Simulation summary

crystal; symmetry; theory; heat capacity Cv at 50 K [J/(mol K)]; heat capacity Cv at 100 K [J/(mol K)]; heat capacity Cv at 200 K [J/(mol K)]; heat capacity Cv at 298 K [J/(mol K)]; heat capacity Cv at 600 K [J/(mol K)]; heat capacity Cv at 1000 K [J/(mol K)]
La2NiAlO6; C2/m; r2SCAN+U; 28; 79; 157; 196; 233; 243
BaY2Te4; Cmcm; r2SCAN+rVV10; 92.4; 143.5; 165.9; 170.8; 173.6; 174.3